Ge1 K2 Mg1 Se4 in I-42m, (110) biaxial strain, ε = +2.4% | r2SCAN | lattice strain perpendicular to the (110) planes: -1.573 %
Al3As2Sb in I-4m2, +2.25% biaxial strain in the (110) plane | r2SCAN | lattice strain perpendicular to the (110) planes: -2.162 %